## Cd1 O3 V1 (Pnma)
r2SCAN+U results
Cd-projected mean phonon frequency: 122 1/cm
V-projected mean phonon frequency: 368 1/cm
O-projected mean phonon frequency: 425 1/cm

## MgZnO2 (P-4m2), (100) surface, 14.6 Å film
r2SCAN results
conduction band minimum below the vacuum level: 3.4 eV

## FeNi2Ir (P4/mmm)
r2SCAN results
site-resolved magnetic moment (Fe): 3.23 Bohr magnetons
site-resolved magnetic moment (Ni): 0.86 Bohr magnetons
site-resolved magnetic moment (Ir): 0.61 Bohr magnetons

## Cm2Cu2I (P-6m2)
r2SCAN+rVV10 results
Cm 6d PDOS at EF (states/eV/Cm atom): 0.71
Cm 5f PDOS at EF (states/eV/Cm atom): 0.12
Cu 3d projected DOS at the Fermi level (states/eV per Cu atom): 0.056
I 5p projected DOS at the Fermi level (states/eV per I atom): 0.041

## BiTeI (P21/m), Bi on Te's site, in equilibrium with the phases into which the crystal would decompose
r2SCAN+rVV10 with HSE06 band edges results
remark: further charges may be stable
charge-state +3 formation energy (EF at the VB maximum): 0.09 eV
charge-state +2 formation energy (EF at the VB maximum): 0.49 eV
charge-state +1 formation energy (EF at the VB maximum): 0.74 eV
charge-state 0 formation energy (EF at the VB maximum): 0.95 eV
charge-state -1 formation energy (EF at the VB maximum): 1.56 eV

## Cd1 O6 Pb2 Te1 (C2/c), at 300 K
r2SCAN results
phononic part of the thermal conductivity: 1.2 W m-1 K-1
lattice contribution to thermal conductivity in the isotopically pure limit: 1.2 W m-1 K-1
lattice thermal conductivity of a polycrystal with 100 nm grains: 1.1 W m-1 K-1
lattice thermal diffusivity αL: 0.51 mm²/s
isochoric volumetric heat capacity: 2.42 MJ/(m³ K)
heat-capacity-weighted anharmonic phonon linewidth as a percentage of frequency: 5.8

## Ba1 Ge1 Ni1 (P2_13)
r2SCAN results
principal component of the electric field gradient at the barium site: -5.30 ×10²¹ V/m²
barium electric field gradient (EFG) asymmetry parameter: 0.00
size of the Ba NMR quadrupolar coupling CQ: 30.2 MHz
maximum barium nuclear quadrupole resonance (NQR) frequency: 15.1 MHz
principal component of the electric field gradient at the nickel site: 1.40 ×10²¹ V/m²
nickel electric field gradient (EFG) asymmetry parameter: 0.00

## Mg1 Ni5 (P-62m)
MACE-MPA-0 (machine-learned potential) results
V/N: 12 A^3/atom

## Fr2 I6 Li1 Lu1 (Fm-3m)
r2SCAN+rVV10 results
maximum iodine nuclear quadrupole resonance (NQR) frequency: 97.3 MHz

## Cd1 Cl5 K2 Rb1 (Immm)
r2SCAN+rVV10 results
hole effective mass along b: 0.58 m_0

## C1 Sc1 Se1 Y1 (P-3m1)
r2SCAN results
L* (CIELAB colour): 68
a* coordinate in CIELAB color space: -3
b* (CIELAB color): 5
chroma (C*ab): 6

## La2PdScO6 (C2/m)
r2SCAN results
number of electrons in occupied 3d states per Sc atom: 1.2
DOS-weighted average of E − E_VBM over occupied Sc 3d states: -3.66 eV
number of electrons in occupied 2p states per O atom: 4.9
DOS-weighted average of E − E_VBM over occupied O 2p states: -3.19 eV

## Pt1 Sn1 Yb1 (P-62m)
r2SCAN results
Im ε_inter at ħω = 0.5 eV: 59
Im ε_inter at ħω = 0.75 eV: 53
Im ε_inter at ħω = 1 eV: 20
Im ε_inter at ħω = 1.25 eV: 15
Im ε_inter at ħω = 1.5 eV: 21
Im ε_inter at ħω = 2 eV: 17

## Zn0.0625Cd0.9375Se–Hg0.1875Cd0.125Mg0.6875Se heterointerface, strained to Zn0.25Cd0.75Se (001)
HSE06 + spin-orbit coupling results
conduction band offset of the second layer with respect to the first layer: 0.451 eV
valence band offset of the first layer with respect to the second layer: 0.435 eV
computed bandgap of the first layer: 1.39 eV
computed bandgap of the second layer: 2.28 eV

## Mn1 Pd2 Sc3 (Pmmm)
r2SCAN results
bulk modulus: 94 GPa

## Ge1 O1 (P2_12_12_1)
derived from AMSET without the carriers' screening of phonons (r2SCAN's bands fitted to HSE06's, with spin-orbit coupling), and from the phonons' Boltzmann equation (r2SCAN) results
p-type zT_max at 600 K with κ_lat extrapolated from 300 K: 0.174

## H2 O2 Zn1 (P2_12_12_1)
r2SCAN results
energy spacing of the two uppermost valence bands: 0.00 eV

## zircon-type YVO4
r2SCAN results
net magnetic moment μ: 0.0 μ_B/atom

## Ba1 Be4 O26 Pb1 Sr6 Ti7 (Cm), gap: HSE06, wavelength: 589, thickness: 500
r2SCAN with independent particles and HSE06's gap, at long wavelengths results
long-wavelength refractive index (IPA): 2.17
IPA birefringence Δn(0) in the static limit: 0.035

## Al3 Cu2 Ni1 (Cmmm)
PBEsol+DMFT results
largest lasting magnetic moment of any d shell in the paramagnetic regime: 0.021 Bohr magnetons
maximum equal-time d-shell moment: 0.908 Bohr magnetons
quasiparticle mass renormalization: 1.038

## Au1 Ni4 Yb1 (F-43m)
HSEsol results
electronic density of states near the Fermi level (within about 0.2 eV): 0.488 states/eV per atom
spin polarisation in the vicinity of the Fermi level: -65.38 %
maximum local spin moment: 0.684 Bohr magnetons

## Ce1 Li1 O1 Sb1 (P4/nmm)
r2SCAN results
principal component of the electric field gradient at the lithium site: -0.06 ×10²¹ V/m²
lithium electric field gradient (EFG) asymmetry parameter: 0.63
size of the Li NMR quadrupolar coupling CQ: 0.055 MHz
maximum lithium nuclear quadrupole resonance (NQR) frequency: 0.029 MHz
principal component of the electric field gradient at the antimony site: -18.9 ×10²¹ V/m²
antimony electric field gradient (EFG) asymmetry parameter: 0.95

## Mg30 Ni1 O32 V1 (P4/mmm)
r2SCAN+U results
electron effective mass mn* (density of states): 14 m_0
effective conduction band density of states (300 K): 1.4e+21 cm⁻³
splitting between the lowest CB and the next like-spin CB: 0.00 eV
energy separation to the opposite-spin conduction band minimum: 0.80 eV
hole DOS mass mdh: 28 m_0
effective DOS Nv (T = 300 K): 3.7e+21 cm⁻³

## Ba2 Sr1 Te3 (P-3m1), electrons
HSE06 + spin-orbit coupling results
900 K Seebeck coefficient when doped to 1e+18 carriers per cubic centimeter: -626 uV/K
900 K Seebeck coefficient when doped to 1e+19 carriers per cubic centimeter: -428 uV/K
900 K Seebeck coefficient when doped to 1e+20 carriers per cubic centimeter: -235 uV/K
900 K Seebeck coefficient when doped to 1e+21 carriers per cubic centimeter: -76 uV/K

## HgZnSe2 (Pmn21)
r2SCAN+rVV10 and r2SCAN results
remark: signs depend on the cell's orientation
piezoelectric coefficient e15: 0.20 C/m²
piezoelectric coefficient e24: 0.20 C/m²
piezoelectric coefficient e31: 0.23 C/m²
piezoelectric coefficient e32: 0.18 C/m²
piezoelectric coefficient e33: -0.28 C/m²

## Ag1 Sn2 Te3 (Immm)
r2SCAN+rVV10 results
elastic constant C11: 84.3 GPa
elastic constant C12: 27.4 GPa
elastic constant C13: 51.1 GPa
elastic constant C22: 112 GPa
elastic constant C23: 27.1 GPa
elastic constant C33: 81.7 GPa

## Ce2Mo2C3 (C2/m)
r2SCAN results
reflectivity at 450 nm: 46 %
reflectivity at 550 nm: 48 %
reflectivity at 633 nm: 48 %
reflectivity at 650 nm: 50 %

## As4 Nb5 Ni4 (I4/m)
r2SCAN results
DOS at EF: 0.48 per eV per atom

## C12H16Br2O2 (P-1)
r2SCAN+rVV10 results
number of electrons in occupied 4p states per Br atom: 5.0
DOS-weighted average of E − E_VBM over occupied Br 4p states: -2.81 eV

## CuAu-ordered CuInTe2 (P-4m2)
r2SCAN+rVV10 shifted to the HSE06 gap results
refractive index perpendicular to the c axis at 589 nm: 3.63
real part of the refractive index for E ∥ c at 589 nm: 3.97
expt.: CuInTe2 (I-42d): refractive index 3.05 (300 K, long-wavelength limit); CuInTe2 (chalcopyrite, I-42d): refractive index 3.4

## Al1 Li1 O4 Zn2 (I-42m), Li_Al (q = 0) defect, 40-atom cell, from the pure elements
vdW-DF results
remark: doubtful: it includes the strain energy of another functional's geometry
formation enthalpy: 7.0 eV

## ordered In0.2Ga0.8P (I-4m2)
SOGGA11-X results
computed bandgap: 4.0 eV